We ran r2SCAN+U on MgV2O2F6 (No. 5) and found that its electron effective mass along b is 1.7 m_0 and its electron effective mass at 2° from the c axis is 18 m_0.
When the Zr_Y defect in BaYCuSe3 (No. 63) is calculated with r2SCAN+rVV10 with HSE06 band edges (remark: further charges may be stable), the zero-phonon line for hole capture in charge state 0 is 1.39 eV, the E_rel (h⁺ capture at q = 0) is 0.27 eV, the mean phonon energy Eph for capture of a hole by the 0 charge state is 20 meV, the lower-bound Huang-Rhys factor for capture of a hole by the defect with charge 0 is 13.3, the classical activation energy for non-radiative capture of a hole by the defect with charge 0 is 1.19 eV and the emission peak energy for radiative hole capture in charge state 0 is 1.12 eV.
We ran r2SCAN+U on NiCoCrO4 (No. 91) and found that its in-plane (ab) electron effective mass is 4.4 m_0 and its electron effective mass along the c axis is 9.8 m_0.
We ran LDA on Ni3Se4O2 (R3) and found that its density of states within about 0.4 eV of the Fermi energy is 0.633 states/eV per atom, its Hill-averaged shear modulus GH is 12.77 GPa, its E_Hill is 36.84 GPa, its maximum phonon frequency at Γ (simulation cell) is 702.4 cm-1 and its Poisson's ratio (Voigt–Reuss–Hill average) is 0.443.
We ran r2SCAN with spin–orbit coupling on AgScCr2O8 (No. 119) (remark: The undoped crystal's own electrons and holes change the coefficient by 10 μV/K or more up to 10¹⁸ per cm³ at 600 K and up to 10¹⁹ at 900 K, and the second set's often at heavier doping and lower temperature too. Those values, of which some even have their sign reversed, hang on the gap, and on giving electrons and holes the same relaxation time. r2SCAN usually makes a gap too narrow. HSE06 gives these bands a gap of 1.73 eV) and found that its intrinsic a-axis thermopower at 600 K is -384 μV K⁻¹, its intrinsic a-axis thermopower at 900 K is -325 μV K⁻¹, its intrinsic Seebeck coefficient along the c axis at 600 K is -331 μV K⁻¹ and its intrinsic Seebeck coefficient along the c axis at 900 K is -287 μV K⁻¹.
When CuHgGeF6 (No. 5) is calculated with r²SCAN, the formation energy is -2.05 eV atom⁻¹.
When Li2Mo(PO4)2 (Cc) is calculated with r2SCAN+U shifted to the HSE06 gap, the calculated E_onset − Eg is 0.07 eV, the photon energy hν at the 10 per micron onset of direct absorption is 3.77 eV, the α at 589 nm (direct transitions only) is 1.6 per μm and the photovoltaic efficiency limit of a 0.5 μm film from direct optical transitions is 15.6 %.
When the v_Ba defect in Ba6Sc2Al4O15 (No. 13) (4g site at (0.03, 0.25, 0.59)) is calculated with r2SCAN with HSE06 band edges (remark: further charges may be stable), the unpaired electron count at charge 0 is 0.00, the unpaired electron count at charge -1 is 1 and the unpaired electron count at charge -2 is 0.00.
We ran r²SCAN on LaMg2InSn (No. 63) and found that its per-atom electron population of the occupied La(5d) states is 2.6, its occupied La 5d band center relative to the Fermi level is -1.69 eV, its per-atom electron population of the occupied La(4f) states is 0.1, its occupied La 4f band center relative to the Fermi level is -1.37 eV, its per-atom electron population of the occupied In(5s) states is 1.4 and its occupied In 5s band center relative to the Fermi level is -5.13 eV.
We ran r2SCAN+U+rVV10 on TlYVCl6 (No. 163) and found that its thallium electric field gradient (Vzz) is -4.12 ×10²¹ V/m², its EFG asymmetry (Tl) is 0.00, its yttrium electric field gradient (Vzz) is 1.20 ×10²¹ V/m², its EFG asymmetry (Y) is 0.00, its vanadium electric field gradient (Vzz) is -0.128 ×10²¹ V/m² and its EFG asymmetry (V) is 0.00.
We ran r²SCAN on K2AuCoO4 (No. 6) and found that its average volume per atom is 18.3 A^3/atom.
We ran r²SCAN on Sr2Bi3 (No. 12) and found that its density of states within about 0.4 eV of the Fermi energy is 0.393 states/eV per atom and its maximum phonon frequency at Γ (simulation cell) is 124.6 cm-1.
We ran HSE06 on the Nb_Ti defect in tetragonal SrTiO3 (remark: sensitive to the host's soft mode; the perfect host can distort, which the reference lacks) and found that its total magnetization for charge state q = +1 is 0 Bohr magnetons.
When NaLiPb2Br6 (R3) is calculated with HSE06, the calculated Eg is 4.05 eV.
We ran r2SCAN shifted to the HSE06 gap on CsRuF5 (C2/c) and found that its calculated E_onset − Eg is 0.02 eV, its photon energy hν at the 10 per micron onset of direct absorption is 2.97 eV, its α at 589 nm (direct transitions only) is 0.00 per μm and its photovoltaic efficiency limit of a 0.5 μm film from direct optical transitions is 6.7 %.
We ran vdW-DF on ZnGeAs2 (P-4m2) and found that its incompressibility is 49 GPa.
When the (11-24) surface plane of ZrTiAl (No. 194) is calculated with r2SCAN+rVV10, the workfunction is 3.94 eV.
When Na2Pt3Al9 (No. 63) is calculated with r²SCAN, the magnetic moment is 0.00 Bohr magnetons per atom.
When KAg2SbS3 (No. 2) is calculated with r2SCANh, the formation energy is -0.57 eV atom⁻¹.
When Sr2MgAu3Al4 (No. 115) is calculated with r²SCAN, the strontium electric field gradient (Vzz) is 2.96 ×10²¹ V/m², the EFG asymmetry (Sr) is 0.12, the absolute value of the nuclear quadrupole coupling constant of strontium is 21.8 MHz, the highest Sr NQR frequency is 3.63 MHz, the magnesium electric field gradient (Vzz) is -0.75 ×10²¹ V/m² and the EFG asymmetry (Mg) is 0.00.
When ZrNi2Sb2 (No. 139) is calculated with PBEsol, the density of states within about 0.2 eV of the Fermi energy is 0.536 states/eV per atom.
When V2Ru5As (No. 55) is calculated with r²SCAN, the per-atom electron population of the occupied As(4p) states is 3.4 and the occupied As 4p band center relative to the Fermi level is -5.60 eV.
We ran HSEsol on Ni2C (No. 194) and found that its density of states within about 0.4 eV of the Fermi energy is 0.169 states/eV per atom.
When CsRb2Sb2Cl9 (No. 164) is calculated with r2SCAN+rVV10, the incompressibility is 17 GPa.